First-principles data

We ran PBEsol on Ir$_{3}$PtSc$_{4}$ in I4/mmm, no. 139 and found that its intrinsic resistivity at 300 K is 7 uOhm cm.
We ran r²SCAN on AuZnZr$_{2}$ in P4mm, no. 99 and found that its intrinsic resistivity at 300 K is 26 uOhm cm.
We ran PBEsol+SOC on 1T-NiTe$_{2}$ and found that its intrinsic resistivity at 300 K is 19 uOhm cm.
When In$_{2}$MgY$_{3}$ in Cmmm, no. 65 is calculated with r²SCAN, the intrinsic resistivity at 300 K is 33 uOhm cm.
When Ta3Ru in P4/mmm is calculated with r²SCAN, the intrinsic resistivity at 300 K is 8 uOhm cm.
When CrPt$_{8}$ in I4/mmm, no. 139 is calculated with PBEsol, the intrinsic resistivity at 300 K is 13 uOhm cm.
We ran PBEsol on AlGaNi in F-43m, no. 216 and found that its intrinsic resistivity at 300 K is 6 uOhm cm.
When MoNbW$_{4}$ in P3m1, no. 156 is calculated with PBEsol, the intrinsic resistivity at 300 K is 4 uOhm cm.